First-principles data

MgCdGe2P4 [I-4, tetragonal]
functional: r2SCAN
remark: signs depend on the cell's orientation
r63: -3.45 pm/V
r41: -3.44 pm/V
r13: -0.16 pm/V
r51: -0.15 pm/V

Sr2ZnAs2 [Cmc21, orthorhombic]
functional: r2SCAN and r2SCAN+rVV10
remark: signs depend on the cell's orientation
r42: -0.88 pm/V
r13: 0.84 pm/V
r51: 0.58 pm/V
r33: 0.44 pm/V
r23: 0.35 pm/V